Formula & Space group & Theory & Result \\
\hline
Al5As3Sb2 & Imm2, orthorhombic & PBE & cell volume V 521.2 Å³; number of formula units Z 2 \\
W-Sn compound WSn2 & Fddd, orthorhombic & SevenNet-0 (machine-learned potential) & cell volume V 1028 Å³; number of formula units Z 16 \\
cerium nickel silicide (CeNiSi4) & Cmcm, orthorhombic & PBEsol & conventional cell volume 377.8 Å³; number of formula units Z 4; volume per atom 15.74 Å³ \\
NaH6TeO6F & R3, rhombohedral & r2SCAN+rVV10 & cell volume (hexagonal axes, 45 atoms) 408.6 Å³ \\